Computed values

In2GaAl2P5 (space group R3m); PET-MAD-S 1.6 (machine-learned potential); Voigt–Reuss–Hill shear modulus: 39.03 GPa; Hill-averaged Young's modulus: 99.31 GPa; single-crystal elastic constant C11: 130.7 GPa; single-crystal elastic constant C12: 46.31 GPa; single-crystal elastic constant C13: 38.37 GPa; single-crystal elastic constant C33: 146.8 GPa
Mg3BeO4 (space group P6_3mc); PET-OMAD-S (machine-learned potential); Voigt–Reuss–Hill shear modulus: 56.37 GPa; Hill-averaged Young's modulus: 148.5 GPa; single-crystal elastic constant C11: 210.0 GPa; single-crystal elastic constant C12: 103.7 GPa; single-crystal elastic constant C13: 102.7 GPa; single-crystal elastic constant C33: 183.1 GPa
BaGa2S2Te2 (space group Cccm); PET-MAD-S 1.6 (machine-learned potential); Voigt–Reuss–Hill shear modulus: 15.37 GPa; Hill-averaged Young's modulus: 39.01 GPa; Γ-point frequency of the computational cell's topmost phonon branch: 354.8 1/cm; Poisson's ratio (Voigt–Reuss–Hill average): 0.269; v_L (polycrystal): 3.287 km/s; isotropic aggregate V_S: 1.847 km/s
RbAg3Te2 (space group C2/m); r2SCAN; Voigt–Reuss–Hill shear modulus: 7.56 GPa; Hill-averaged Young's modulus: 18.98 GPa; Poisson's ratio (Voigt–Reuss–Hill average): 0.256; v_L (polycrystal): 2.141 km/s; isotropic aggregate V_S: 1.226 km/s; Debye temperature from elastic wave velocities: 122.2 K